Simulation summary

Compound; Symmetry; Functional; Result
CaIrGaMg; #160; GGA-PBEsol; "unit cell volume (hexagonal axes) 261.1 Å³; number of atoms in the cell 12; volume per atom 21.76 Å³"
Sr2MnTeO6; I4/m; r2SCAN+U; "unit cell volume (Z = 2) 260.2 Å³; volume per atom 13.01 Å³"
LaY4Au5; P4/mmm; GGA-PBEsol; "unit cell volume (10 atoms) 229.8 Å³; volume per atom 22.98 Å³"
SrCuPb; #109; r2SCAN+SOC; unit cell volume (Z = 4) 331.2 Å³